DFT results

We ran HSE06 hybrid DFT on a nanosheet of PbAt2 (parallel-stacked bilayer, At on top of Pb) and found that its ionization energy is 6.2 eV.
When Ca2ScTaO6 (P21/c) is calculated with r2SCAN + spin-orbit coupling, the valence-band spin splitting is 0.00 meV, the linear-in-k valence-band spin-splitting parameter is 0.00 eV Å, the spin splitting of the conduction band is 0.00 meV and the conduction-band spin-splitting coefficient α is 0.00 eV Å.
When ZrPtS4 (P2/m, No. 10) (uniaxial [001] strain of +0.5%) is calculated with TPSSh, the computed band gap is 1.3 eV.
We ran DFT (PBEsol) on Cu4Ge2TeSSe4 (Cm, No. 8) (1:1 superlattice) and found that its formation energy per atom is -0.2 eV atom⁻¹.